First-principles data

MgCoO₂ (space group P4/mmm) / r²SCAN+U / unit cell volume (4 atoms) 37.92 Å³ / volume per atom 9.480 Å³
BaMgSn (space group P4/nmm) / r2SCAN / unit cell volume (6 atoms) 199.3 Å³ / volume per atom 33.22 Å³
CdHg₅S₂Se₄ (space group P1) / MACE-MPA-0 (machine-learned potential) / unit-cell volume (Z = 1) 354.8 Å³
NaZnCdGaO₄ (space group I4̄) / r2SCAN / unit cell volume 212.2 Å³ / number of formula units Z 2
Ni₃MoTe₄ (space group P4̄3m) / r2SCAN / unit cell volume (Z = 1) 189.4 Å³ / volume per atom 23.67 Å³
Ga₃BP₃Sb (space group Amm2) / PET-OMat-S (machine-learned potential) / unit-cell volume (Z = 2) 324.3 Å³
CdIrAlSn (space group Cmc2₁) / PBEsol / unit cell volume 299.1 Å³ / number of atoms in the cell 16 / volume per atom 18.70 Å³
Sr4HgAl6O14 (space group P42/mnm) / r2SCAN / cell volume (Z = 2) 849.5 Å³
ZrCo4P2 (space group P42/mnm) / PBEsol / unit cell volume 162.2 Å³ / number of atoms in the cell 14
TlSbSeS (space group P1̄) / r²SCAN+rVV10 / conventional cell volume (Z = 2) 225.8 Å³
KMgAs (space group P4/nmm) / PBE / cell volume 164.3 Å³ / number of formula units Z 2
Cu3I4 (space group P-43m) / r²SCAN+rVV10 / unit cell volume (7 atoms) 203.6 Å³
Cs₃NaPb₄ (space group Cmcm) / HSEsol / volume of the unit cell 1393 Å³ / number of formula units Z 4
BiSeO (space group I4/mmm) / LDA / volume of the unit cell 237.9 Å³ / number of formula units Z 4
CdCl2-type CdBr₂ (space group R3̄m) / r²SCAN+rVV10 / unit cell volume (hexagonal axes) 259.0 Å³ / number of atoms in the cell 9
rhombohedral LaGaO₃ (space group R3̄c) / PBE / unit-cell volume (hexagonal axes, Z = 6) 367.4 Å³